DFT results

According to r²SCAN+rVV10, C36H36N2Si2 [P-1] has an energy above hull (E_hull) of 209 meV atom⁻¹, a cohesive energy per atom of 5.02 eV per atom and a ρ_calc of 1.23 g/cm3.
At the r²SCAN+rVV10 level, Rb3Y2NpSe6 [C2/m] shows an energy above hull (E_hull) of 2 meV atom⁻¹, a cohesive energy per atom of 4.65 eV per atom, a ρ_calc of 5.14 g/cm3 and an E_form (SOC) of -1.940 eV per atom.